r2SCAN meta-GGA predicts that LaRuNAs in P4/nmm has a unit cell volume (Z = 2) of 138.4 Å³.
r2SCAN meta-GGA predicts that intermetallic LaPd$_{4}$Sn$_{2}$ in P4$_{2}$/mnm has a cell volume V (14 atoms) of 279.1 Å³.
MACE-MPA-0 (machine-learned potential) predicts that the yttrium bismuth oxide Y$_{6}$BiO$_{12}$ in R$\bar{3}$ has a volume of the unit cell (hexagonal axes, Z = 3) of 820.6 Å³.
DFT (PBE) gives C in Fd$\bar{3}$m a cell volume (8 atoms) of 45.56 Å³ and a volume per atom of 5.695 Å³.
r2SCAN meta-GGA gives the chromium germanide CrGe in P2$_{1}$3 a volume of the unit cell (8 atoms) of 117.4 Å³.
DFT (PBEsol) gives Ba3La4O9 in R32 a cell volume V (hexagonal axes) of 923.7 Å³, a number of formula units Z of 3 and a volume per atom of 19.24 Å³.
rVV10 predicts that Pb$_{2}$Nb$_{2}$O$_{15}$Se$_{4}$ in C2/c has a unit-cell volume (Z = 4) of 1471 Å³ and a volume per atom of 15.99 Å³.
r2SCAN+rVV10 gives the lead sulfide PbS in I4/mmm a cell volume V of 105.1 Å³ and a number of atoms in the cell of 4.
DFT (PBEsol) gives NpPd5Al2 in I4/mmm (remark: not the ground state) a unit cell volume (Z = 2) of 250.2 Å³.
DFT (PBEsol) gives Na2ThF6 in P-62m, hexagonal a volume of the conventional unit cell of 117.9 Å³ and a number of formula units Z of 1.
r2SCAN meta-GGA predicts that V5Mn2Zn3 in P4/mmm has a cell volume V of 137.6 Å³ and a number of atoms in the cell of 10.
r2SCAN meta-GGA predicts that TiCoAl in P-62m has a cell volume (Z = 3) of 122.9 Å³.
rSCAN gives the cadmium lead phosphide CdPbP$_{2}$ in P$\bar{4}$m2 a cell volume V of 108.1 Å³ and a number of formula units Z of 1.
r2SCAN meta-GGA predicts that NaGeP in P3m1 has a unit cell volume (Z = 1) of 64.90 Å³.
r2SCAN+rVV10 predicts that HBO$_{2}$ in Pc has a unit-cell volume (16 atoms) of 108.0 Å³.
r2SCAN+rVV10 predicts that MgZnSi2O6 in C2/c has a volume of the unit cell of 428.4 Å³ and a number of formula units Z of 4.
rSCAN predicts that the calcium magnesium arsenide CaMg$_{5}$As$_{4}$ in P$\bar{3}$m1 has a unit cell volume (Z = 1) of 221.4 Å³.
r2SCAN meta-GGA gives intermetallic VCr$_{2}$Rh$_{9}$ in P$\bar{3}$m1 a volume of the unit cell (12 atoms) of 162.1 Å³ and a volume per atom of 13.51 Å³.
MACE-MPA-0+D3(BJ) (machine-learned potential) predicts that the lithium gold nitride Li$_{7}$Au$_{2}$N$_{3}$ in R$\bar{3}$m has a cell volume V (hexagonal axes) of 403.7 Å³ and a number of atoms in the cell of 36.
MACE-MPA-0 (machine-learned potential) gives intermetallic K$_{5}$AuBi$_{2}$ in R$\bar{3}$m a unit-cell volume (hexagonal axes, Z = 3) of 940.9 Å³.
HSE06 hybrid DFT predicts that Rb$_{3}$B$_{3}$O$_{7}$ in P$\bar{1}$ has a cell volume of 441.2 Å³, a number of atoms in the cell of 26 and a volume per atom of 16.97 Å³.
PET-OMat-S (machine-learned potential) gives intermetallic LaSc$_{2}$Ga$_{3}$ in P4/mmm a cell volume V (6 atoms) of 128.2 Å³.
r2SCAN meta-GGA predicts that Sc3Fe4Si4 in Immm has a unit cell volume (Z = 2) of 327.8 Å³ and a volume per atom of 14.90 Å³.
r2SCAN-L predicts that the chromium boride CrB$_{2}$ in R$\bar{3}$m has a unit cell volume (hexagonal axes, Z = 6) of 140.3 Å³.
r2SCAN+rVV10 predicts that the yttrium indium oxide Y$_{3}$InO in Pm$\bar{3}$m has a unit cell volume of 107.4 Å³ and a number of formula units Z of 1.
r2SCAN-L predicts that FeB-type ZrSi has a cell volume V of 141.0 Å³ and a number of atoms in the cell of 8.
vdW-DF3-opt1 predicts that the scandium palladium silicide ScPdSi in P$\bar{6}$m2 has a cell volume V (6 atoms) of 97.87 Å³.
r2SCAN meta-GGA gives Ba2Au2Sn in C2/c a conventional cell volume of 605.2 Å³ and a number of formula units Z of 4.
r2SCAN meta-GGA gives intermetallic MnFe in P4/mmm a volume of the unit cell of 26.08 Å³ and a number of atoms in the cell of 2.
DFT (PBE) gives MgHg4O5 in R3m a unit cell volume (hexagonal axes, 30 atoms) of 511.7 Å³.
MACE-MPA-0 (machine-learned potential) gives the bismuth antimonide Bi$_{3}$Sb in Pm a conventional cell volume (4 atoms) of 144.0 Å³.
r2SCAN+D3(BJ) predicts that body-centered cubic Na has a volume of the conventional unit cell of 72.48 Å³ and a number of atoms in the cell of 2.